{"compound": "zirconium iridium phosphide (Zr5Ir3P)", "space_group": "P63/mcm", "method": "r2SCAN", "unit cell volume (Z = 2) [Å³]": 332.6}
{"compound": "chalcopyrite SnCdSb2", "method": "PBE", "unit cell volume (16 atoms) [Å³]": 586.1, "volume per atom [Å³]": 36.63}
{"compound": "magnesium gallium lead arsenide (MgGa2PbAs4)", "space_group": "I-42m", "method": "r2SCAN+rVV10", "unit cell volume [Å³]": 407.5, "number of formula units Z": 2}
{"compound": "tantalum niobium oxide (TaNbO5)", "space_group": "I4mm", "method": "PBEsol", "unit cell volume [Å³]": 263.4, "number of atoms in the cell": 14}
{"compound": "LaC2 (lanthanum carbide)", "space_group": "Fmmm", "method": "r2SCAN", "unit cell volume [Å³]": 205.6, "number of formula units Z": 4}
{"compound": "PdO2 (palladium(IV) oxide)", "space_group": "P63mc", "method": "rev-vdW-DF2", "unit cell volume (Z = 2) [Å³]": 69.36}
{"compound": "iridium titanium silicide (Ir2TiSi)", "space_group": "P63/mmc", "method": "r2SCAN", "unit cell volume (8 atoms) [Å³]": 119.2}
{"compound": "titanium vanadium oxide (Ti2VO5)", "space_group": "Cmcm", "method": "r2SCAN", "unit cell volume (32 atoms) [Å³]": 366.4}
{"compound": "Cu2PtAl3", "space_group": "Cmmm", "method": "r2SCAN+SOC", "unit cell volume [Å³]": 162.7, "number of formula units Z": 2}
{"compound": "wolframite-type gallium orthotantalate", "method": "HSE06", "unit cell volume (12 atoms) [Å³]": 127.5}
{"compound": "tantalum vanadium nitride (Ta2VN3)", "space_group": "P3", "method": "PBEsol", "unit cell volume (Z = 2) [Å³]": 126.8, "volume per atom [Å³]": 10.57}
{"compound": "Sn2Pb2SeSTe2", "space_group": "Pm", "method": "BLYP", "unit cell volume [Å³]": 278.5, "number of formula units Z": 1}
{"compound": "SnP3 (tin triphosphide)", "space_group": "R-3m", "method": "RPBE", "unit cell volume (hexagonal axes) [Å³]": 541.8, "number of atoms in the cell": 24}
{"compound": "CsKAgSbCl6", "space_group": "F-43m", "method": "revPBE+D3(BJ)", "unit cell volume [Å³]": 1229, "number of formula units Z": 4}
{"compound": "zinc aluminum tin nitride (ZnAl2SnN4)", "space_group": "I-4", "method": "r2SCAN", "unit cell volume [Å³]": 189.1, "number of atoms in the cell": 16}
{"compound": "Y3HfZr2N6", "space_group": "C2/m", "method": "r2SCAN", "unit cell volume [Å³]": 313.4, "number of formula units Z": 2}
{"compound": "CdZn15Be16Se32", "space_group": "I-4", "method": "B3LYP", "unit cell volume [Å³]": 2657, "number of formula units Z": 2, "volume per atom [Å³]": 20.76}
{"compound": "WNbIr2O8", "space_group": "Pmmm", "method": "MACE-MPA-0 (machine-learned potential)", "unit cell volume [Å³]": 140.7, "number of formula units Z": 1, "volume per atom [Å³]": 11.73}
{"compound": "silver cadmium oxide (Ag2CdO4)", "space_group": "I41/a", "method": "PBEsol", "unit cell volume [Å³]": 343.1, "number of formula units Z": 4}
{"compound": "LiZnIn intermetallic", "space_group": "P-6m2", "method": "r2SCAN", "unit cell volume [Å³]": 57.00, "number of formula units Z": 1}
{"compound": "HfWSiGeO8", "space_group": "Imm2", "method": "PBEsol", "unit cell volume [Å³]": 244.6, "number of formula units Z": 2, "volume per atom [Å³]": 10.19}
{"compound": "L12 PtCo3", "method": "HISS", "remark": "doubtful: the cell isn't fully relaxed", "unit cell volume [Å³]": 53.03, "number of atoms in the cell": 4}
{"compound": "calcium bismuth oxide (Ca2BiO4)", "space_group": "Pbam", "method": "r2SCAN", "unit cell volume (Z = 2) [Å³]": 200.2}
{"compound": "barium hafnium nitride (BaHf4N6)", "space_group": "C2/m", "method": "r2SCAN", "unit cell volume (Z = 2) [Å³]": 332.2, "volume per atom [Å³]": 15.10}